First-principles data

rhombohedral SnSb₂Te₄ (R3̄m)
functional: HSE06 with spin-orbit coupling
energy gap Eg from HSE06 with spin-orbit interaction: 0.12 eV
signed inversion gap at the HSE06 level (positive if normal, negative if inverted): -0.12 eV
HSE06 topological band gap: 0.12 eV

Sr2InMoO6 (I4/mmm)
functional: r2SCAN+U
average Bader charge of Sr: 1.65 e
average Bader charge of In: 2.01 e
average Bader charge of Mo: 2.68 e
average Bader charge of O: -1.33 e

monoclinic Mg₈CuGa₂ (C2/m)
functional: r2SCAN meta-GGA
real permittivity ε′ at 633 nm: -23
imaginary dielectric function ε2(633 nm): 31

orthorhombic Be₂PN₃ (Cmc2₁)
functional: PET-OMAD-S (machine-learned potential)
remark: without LO-TO splitting
top zone-centre optical mode: 1016 cm^-1

Rh3Si5 (P21/c)
functional: r2SCAN meta-GGA
magnetic moment per atom: 0.00 μ_B/atom

hexagonal Zr₃IrPdAuZn₃ (P6̄)
functional: r2SCAN meta-GGA
imaginary part of the interband dielectric function at 0.5 eV: 112
imaginary part of the interband dielectric function at 0.75 eV: 50
imaginary part of the interband dielectric function at 1 eV: 28
imaginary part of the interband dielectric function at 1.25 eV: 23
imaginary part of the interband dielectric function at 1.5 eV: 24
imaginary part of the interband dielectric function at 2 eV: 25

tetragonal TaVAl₂ (P4/mmm)
functional: MACE-MPA-0 (machine-learned potential)
volume per atom: 15.7 Å³/atom

tetragonal Ba₄InBi₄ (P4₂/nmc)
functional: r2SCAN+rVV10
volume per atom: 42.7 Å³/atom

orthorhombic La₂AlSi₂ (Immm)
functional: DFT (PBEsol)
lowest optical phonon frequency at Γ (imaginary shown as negative): 92.50 cm^-1
dimensionless electron–phonon coupling λel-ph: 0.772
electron mean free path at 300 K: 3.471 nm

β-SnSe (Cmcm)
functional: HSE06 + spin-orbit coupling
intrinsic a-axis thermopower at 300 K: 775 μV K⁻¹
intrinsic a-axis thermopower at 600 K: 471 μV K⁻¹
intrinsic a-axis thermopower at 900 K: 341 μV K⁻¹
intrinsic Seebeck coefficient along the b axis at 300 K: -714 μV K⁻¹
intrinsic Seebeck coefficient along the b axis at 600 K: -471 μV K⁻¹
intrinsic Seebeck coefficient along the b axis at 900 K: -388 μV K⁻¹

tetragonal ordered SrCu₂Ga₁.₅Al₀.₅ (P4̄m2)
functional: r2SCAN meta-GGA
absorption cross section per unit volume of a small sphere in water from 400 to 700 nm: 29 μm²/μm³
absorption cross section per unit volume of a small sphere in water from 700 to 1350 nm: 4.5 μm²/μm³

InGaZnO₄ glass, zinc vacancy (VZn)
functional: HSE06 hybrid DFT
remark: this method missed its lab check; a learned potential made the glass; often inside a band
standard deviation of the site distribution of vertical levels for the -1 to -2 transition, referenced to the valence band top: 0.24 eV

N-ended tantalum nitride (112̄1) (ε-TaN structure) covered by sodium(110)
functional: r2SCAN+rVV10
ideal work of separation: 1.36 J m-2
Wad (capped at 2γ_metal): 0.53 J m-2
Young contact angle θY: 0 °
interfacial separation: 1.13 Å

orthorhombic Sm₃Ru (Pnma)
functional: r2SCAN meta-GGA
imaginary part of the interband dielectric function at 0.5 eV: 74
imaginary part of the interband dielectric function at 0.75 eV: 54
imaginary part of the interband dielectric function at 1 eV: 42
imaginary part of the interband dielectric function at 1.25 eV: 29
imaginary part of the interband dielectric function at 1.5 eV: 26
imaginary part of the interband dielectric function at 2 eV: 23

Ag2ZnSiO4 (I-4)
functional: r2SCAN meta-GGA
remark: signs depend on the cell's orientation
r63^ion: 2.20 pm/V
r41^ion: 0.03 pm/V
r13^ion: -0.57 pm/V
r51^ion: 0.24 pm/V

cubic Zr₆PtBi (Pm3̄)
functional: r2SCAN meta-GGA
reflectance at a wavelength of 450 nm: 58 %
reflectance at a wavelength of 550 nm: 67 %
reflectance at a wavelength of 633 nm: 73 %
reflectance at a wavelength of 650 nm: 73 %

tetragonal BaCuSeF (P4/nmm), Pm at the Cu position (Pm_{Cu})
functional: r2SCAN with HSE06 band edges
zero-phonon transition energy for hole capture by the q = +1 defect: 1.53 eV
structural relaxation energy after a defect of charge +1 captures a hole: 0.35 eV
average phonon energy for hole capture in charge state +1: 18 meV
Huang–Rhys factor S (lower bound, hole capture, q = +1): 19.6
classical barrier height Eb for nonradiative h⁺ capture at q = +1: 0.97 eV
luminescence peak if a centre of charge +1 captures a hole radiatively: 1.17 eV

LaNi3ZnAl (P2/m)
functional: r2SCAN meta-GGA
imaginary part of the interband dielectric function at 3 eV: 9.0
imaginary part of the interband dielectric function at 5 eV: 7.9

cubic ScAgCd₂ (Fm3̄m)
functional: r2SCAN meta-GGA
D_calc: 7.976 g/cm^3
average nearest-neighbor distance ⟨dNN⟩: 2.945 Å
lattice parameter along the a axis: 6.801 Å
average distance from the Cd site to its 8 nearest neighbors: 2.945 Å

monoclinic LaB₃O₆ (lanthanum metaborate) (C2/c)
functional: r2SCAN meta-GGA
electron DOS effective mass: 32 mₑ
electron effective density of states (Nc) at 300 K: 4.5e+21 cm⁻³
energy offset of the second conduction band from the first: 0.00 eV
hole effective mass mp*: 2.9 mₑ
effective hole mass for density of states calculations: 6.2 mₑ
hole effective density of states (Nv) at 300 K: 3.9e+20 cm⁻³

C4H24Cl2N8NiO8Se4 (P-1)
functional: r2SCAN+rVV10
average electron effective mass: 1.76 mₑ

orthorhombic PtGe₂ (platinum digermanide) (Pnnm), biaxial ε∥ = +2%, (001) plane
functional: TASK
computed Eg: 0.00 eV
experiment: unstrained PtGe2 (Pnnm): band gap 0 eV (metallic, no gap)

In₀.₁₂₅Al₀.₈₇₅P/Al₀.₅Ga₀.₅As heterojunction, coherently strained to (001)-oriented In₀.₃₁₂₅Al₀.₆₈₇₅P
functional: HSE06 + spin-orbit coupling
conduction band lineup (Al₀.₅Ga₀.₅As measured from In₀.₁₂₅Al₀.₈₇₅P): 0.484 eV
valence band lineup (In₀.₁₂₅Al₀.₈₇₅P measured from Al₀.₅Ga₀.₅As): -0.681 eV
computed bandgap of In₀.₁₂₅Al₀.₈₇₅P: 2.059 eV
computed bandgap of Al₀.₅Ga₀.₅As: 1.863 eV

tetragonal Cs₂KThAt₆ (P4/mmm)
functional: r2SCAN+rVV10
density of electronic states at εF: 0.55 per eV per atom